DFT results

| Formula | Symmetry | Case | Functional | Remark | Result |
|---|---|---|---|---|---|
| In4BP5 | R3m | - | r2SCAN+SOC | - | DOS near E_F (about ±0.2 eV) 0.026 states/eV per atom |
| W2GaC | P63/mmc | at 3 GPa | MS-PBEl | - | DOS near E_F (about ±0.2 eV) 0.513 states/eV per atom |
| AlLu3 | Pm-3m | - | WC | - | DOS near E_F (about ±0.2 eV) 0.887 states/eV per atom; ⟨v_F⟩ 3.857 10⁵ m/s |
| FeV3Nb2 | R-3m | - | DFT (PBEsol) | - | DOS near E_F (about ±0.2 eV) 0.933 states/eV per atom; G_VRH 77.93 GPa; polycrystalline Young's modulus (Hill) 208.8 GPa; c11 313.2 GPa; c12 148.5 GPa; c13 178.4 GPa |
| Ru5TaSi4 | P4/mmm | at 2 GPa | SCAN+rVV10 | - | DOS near E_F (about ±0.2 eV) 0.329 states/eV per atom |
| Ga3Fe4Ge | P4/mmm | - | hybrid DFT (HSE06) | doubtful: it relaxed to a cell whose proportions differ from the given one's by over 8% | DOS near E_F (about ±0.2 eV) 0.227 states/eV per atom; spin polarization ratio near the Fermi energy 11.78 %; maximum atom-resolved spin moment 3.056 μB |
| Ti2Ta2GeSi | P4mm | on the lattice of Ta2V2GeSi | hybrid DFT (HSE06) | - | DOS near E_F (about ±0.2 eV) 0.405 states/eV per atom |
| Pt7Ni | Fm-3m | -3% uniaxial strain along [111] | PBEsol+SOC | - | DOS near E_F (about ±0.2 eV) 1.507 states/eV per atom; maximum atom-resolved spin moment 0.740 μB; maximum on-site orbital magnetic moment (absolute value) 0.044 μB |
| S | Pm-3m | at 1.5 GPa | r2SCAN-L | - | DOS near E_F (about ±0.2 eV) 0.474 states/eV per atom |
| Zr4CN3 | R-3m | - | vdW-DF-cx | - | DOS near E_F (about ±0.2 eV) 0.308 states/eV per atom |
| CaPd2GeSi | I4mm | - | HSE12+SOC | - | DOS near E_F (about ±0.2 eV) 0.408 states/eV per atom |
| Zn2WTi5 | I4/mmm | - | hybrid DFT (HSE06) | - | DOS near E_F (about ±0.2 eV) 0.782 states/eV per atom |